- Cu2SiSeS2 in Imm2: r2SCAN largest shear thickness coupling k2 0.2 %, largest clamped film e31f 0.12 C/m², largest harvesting figure 0.1 GPa
- HfMnSr2S5 in Cmc21: r2SCAN and PBEsol+U largest shear thickness coupling k2 4.3 %, largest clamped film e31f 0.38 C/m², largest harvesting figure 0.98 GPa
- SnTiMg2O6 in R3: r2SCAN largest shear thickness coupling k2 7.7 %, largest clamped film e31f 1.01 C/m², largest harvesting figure 6.7 GPa
- LaIn(AsO4)2 in I-4: r2SCAN largest shear thickness coupling k2 23.7 %, largest clamped film e31f 1.85 C/m², largest harvesting figure 20.2 GPa
- SnGe7Te8 in R3m: r2SCAN+rVV10 and r2SCAN largest shear thickness coupling k2 25.6 %, largest clamped film e31f 3.07 C/m², largest harvesting figure 8.5 GPa
- ZnCd2MgSe4 in I-4: r2SCAN+rVV10 and r2SCAN largest shear thickness coupling k2 2.0 %, largest clamped film e31f 0.22 C/m², largest harvesting figure 0.6 GPa
- BaSrAg2S2F2 in P4mm: r2SCAN largest shear thickness coupling k2 1.2 %, largest clamped film e31f 0.25 C/m², largest harvesting figure 0.41 GPa
- half-Heusler RuVSb: r2SCAN largest shear thickness coupling k2 24.0 %, largest clamped film e31f 3.58 C/m², largest harvesting figure 26.6 GPa
- CdHgS2 in P-4m2: r2SCAN+rVV10 and r2SCAN largest shear thickness coupling k2 10.8 %, largest clamped film e31f 0.70 C/m², largest harvesting figure 3.6 GPa
- alpha-BIBO in C2: r2SCAN largest shear thickness coupling k2 32.7 %, largest clamped film e31f 0.94 C/m², largest harvesting figure 10.9 GPa
- LaYO4 in Cm: r2SCAN largest shear thickness coupling k2 0.9 %, largest clamped film e31f 0.42 C/m², largest harvesting figure 1.3 GPa
- Cr3WP6O24 in P1: r2SCAN+U and HSE06 largest shear thickness coupling k2 4.1 %, largest clamped film e31f 0.85 C/m²
- V2FeSe4 in Cm: r2SCAN+U and HSE06 largest shear thickness coupling k2 3.7 %, largest clamped film e31f 0.53 C/m², largest harvesting figure 1.7 GPa